DFT results

Tl$_{3}$I$_{2}$Cl in C2/c / r²SCAN+rVV10 / effective mass of electrons at an angle of 24° to [101] 0.36 m_0 / effective electron mass in the b direction 0.43 m_0 / effective mass of electrons at an angle of 2° to [10−1] 0.48 m_0